When K2 Nb3 O9 Rb1 (P3m1) is calculated with HSE06, the theoretical Eg is 3.77 eV.
When Al5 B1 O9 (Cmc2₁) (at 300 K) is calculated with r2SCAN, the lattice thermal conductivity κL in the a direction is 12 W m⁻¹ K⁻¹, the b-axis lattice thermal conductivity is 7.0 W m⁻¹ K⁻¹ and the c-axis lattice thermal conductivity is 9.5 W m⁻¹ K⁻¹. When it is measured, the thermal conductivity is 4.96 W/(m K) (ceramic, 298 K, 99% dense).
We ran MACE-MPA-0 (machine-learned potential) on Ca1 Ga2 Pd4 Y1 (P6̄m2) and found that its lowest optical-branch frequency at the BZ center (negative for an imaginary mode) is 55.73 cm-1.
When Ga on a lattice site adjacent to Si on a lattice site in diamond-cubic Ge is calculated with r2SCAN, the pair binding energy ((Ga_{Ge}-Si_{Ge})¹⁻ formed from Ga_{Ge}¹⁻ + Si_{Ge}⁰, > 0 is attractive) is -0.03 eV.
When Nb1 Te4 Ti2 (C2/m) is calculated with AM05, the DOS within ~0.2 eV of EF is 0.916 states/eV per atom and the maximum site-projected spin moment is 0.000 Bohr magnetons.
When C on O's site next to Lu on Hf's site in monoclinic HfO2 (P21/c) is calculated with HSE06, the metastable (1-/0) defect level above the top of the valence band is 3.46 eV, the metastable (1-/0) defect level below the bottom of the conduction band is 2.22 eV, the metastable (2-/1-) defect level above the top of the valence band is 3.44 eV, the metastable (2-/1-) defect level below the bottom of the conduction band is 2.24 eV, the metastable (3-/2-) defect level above the top of the valence band is 3.41 eV and the metastable (3-/2-) defect level below the bottom of the conduction band is 2.28 eV.
When Ge1 O4 Zr1 (I4₁/amd) is calculated with r2SCAN, the low-frequency dielectric constant is 14.6.
When In2 Mg1 Sr8 (Immm) is calculated with r2SCAN, the Bader partial charge averaged over Sr sites is 1.00 e, the Bader partial charge averaged over Mg sites is -2.31 e and the Bader partial charge averaged over In sites is -2.86 e.
We ran r2SCAN on In1 Se1 (I4/mmm) and found that its zz component of the In electric-field-gradient tensor in its principal axis system is -20.8 ×10²¹ V/m², its (Vxx − Vyy)/Vzz at the In site is 0.00, its magnitude of CQ(In) is 389 MHz, its frequency of the uppermost In NQR line is 64.8 MHz, its zz component of the Se electric-field-gradient tensor in its principal axis system is 8.04 ×10²¹ V/m² and its (Vxx − Vyy)/Vzz at the Se site is 0.00.
When RuGe2 (C2/m) is calculated with PET-OMAD-S (machine-learned potential) (remark: without LO-TO splitting), the highest optical phonon frequency at Γ is 331 cm-1.
When B2 Ir2 Pt1 (I4/mmm) is calculated with r2SCAN, the imaginary part of the interband dielectric function at 0.5 eV is 49, the imaginary part of the interband dielectric function at 0.75 eV is 36, the imaginary part of the interband dielectric function at 1 eV is 36, the imaginary part of the interband dielectric function at 1.25 eV is 32, the imaginary part of the interband dielectric function at 1.5 eV is 26 and the imaginary part of the interband dielectric function at 2 eV is 21.
We ran r2SCAN on FeCoAl3 (R3m) and found that its average volume per atom is 12.6 Å3/atom.